{"compound": "Sr2FeNbO6", "space_group": "P21/c, #14", "method": "r²SCAN+U", "vibrational contribution to the entropy at 50 K [J/(mol K)]": 15, "vibrational contribution to the entropy at 100 K [J/(mol K)]": 59, "vibrational contribution to the entropy at 200 K [J/(mol K)]": 150, "vibrational contribution to the entropy at 298 K [J/(mol K)]": 224, "vibrational contribution to the entropy at 600 K [J/(mol K)]": 379, "vibrational contribution to the entropy at 1000 K [J/(mol K)]": 502}